First-principles data

According to r2SCAN, MgCd2ZnTe4 (space group P-42m) has a cell volume of 263.3 Å³ and a number of formula units Z of 1.

At the LDA level, SnAl2Fe3 (space group P-3m1, No. 164) shows a cell volume of 72.84 Å³ and a number of formula units Z of 1.

According to HSE06, Cu2CaAs2 (space group P-3m1, No. 164) has a cell volume of 96.73 Å³, a number of atoms in the cell of 5 and a volume per atom of 19.35 Å³.

According to r2SCAN, Pt2Si (space group I4/mmm) has a cell volume of 92.64 Å³, a number of atoms in the cell of 6 and a volume per atom of 15.44 Å³.